DFT results

CsNa5O3 (P4/nmm)
functional: PBE
shear modulus G: 9 GPa
Young's modulus: 22 GPa

ordered TlMo3Te1.5S1.5 (P-62m), spin-restricted
functional: r2SCAN
shear modulus G: 21 GPa
Young's modulus: 53 GPa

Li2NiF4 (Imma)
functional: PBE
shear modulus G: 27 GPa
Young's modulus: 71 GPa

Y3ZrRh4 (P4/mmm)
functional: r2SCAN
shear modulus G: 32.2 GPa
Young's modulus: 89 GPa

PbEuSe2 (P4/mmm)
functional: r2SCAN
shear modulus G: 28 GPa
Young's modulus: 70 GPa

L21 Fe2VSi, spin-restricted
functional: PBE
shear modulus G: 67 GPa
Young's modulus: 184 GPa

LuZnGe (P63/mmc)
functional: r2SCAN
shear modulus G: 61 GPa
Young's modulus: 149 GPa

rhombohedral CaUO4
functional: r²SCAN+rVV10
shear modulus G: 70 GPa
Young's modulus: 184 GPa

Sr2Ag2C12Se3 (P3)
functional: r²SCAN+rVV10
shear modulus G: 54.1 GPa
Young's modulus: 136 GPa

La2Al2I (P63/mmc)
functional: r2SCAN
shear modulus G: 35 GPa
Young's modulus: 85 GPa

Ba3N2 (R-3c)
functional: r²SCAN+rVV10
shear modulus G: 10.3 GPa
Young's modulus: 28.8 GPa

Be5P4N10 (P-4)
functional: PBE
shear modulus G: 165.8 GPa
Young's modulus: 393 GPa

WCo3B2 (P6/mmm)
functional: r2SCAN
shear modulus G: 186 GPa
Young's modulus: 469 GPa

Ir3BeB2 (P63/mmc)
functional: r2SCAN
shear modulus G: 114 GPa
Young's modulus: 303 GPa

zircon-type ScPO4 (I41/amd)
functional: PBE
shear modulus G: 76.9 GPa
Young's modulus: 196 GPa

ZrGa2Al (I-4m2)
functional: r2SCAN
shear modulus G: 84 GPa
Young's modulus: 202 GPa

AgPbI3 (R-3)
functional: r²SCAN+rVV10
shear modulus G: 5 GPa
Young's modulus: 15 GPa

ScMgAg (P-62m)
functional: PBE
shear modulus G: 18 GPa
Young's modulus: 50 GPa

Ca15MnS16 (Im-3m)
functional: r2SCAN
shear modulus G: 43 GPa
Young's modulus: 105 GPa

Cu4WSe5 (I-4)
functional: r²SCAN+rVV10
shear modulus G: 16 GPa
Young's modulus: 34 GPa

Pt6BeHg2 (P-3m1)
functional: r2SCAN
shear modulus G: 24 GPa
Young's modulus: 70 GPa

LuCdAl (P-3m1)
functional: r2SCAN
shear modulus G: 39.1 GPa
Young's modulus: 99 GPa

CsAgHfTe3 (P21/m)
functional: r²SCAN+rVV10
shear modulus G: 13 GPa
Young's modulus: 34 GPa

LiScO2 (I41/amd)
functional: r2SCAN
shear modulus G: 87.3 GPa
Young's modulus: 214 GPa

BaIrP (P213)
functional: PBE
shear modulus G: 32.6 GPa
Young's modulus: 88 GPa

NaLuS2 (C2/m)
functional: r2SCAN
shear modulus G: 42 GPa
Young's modulus: 102 GPa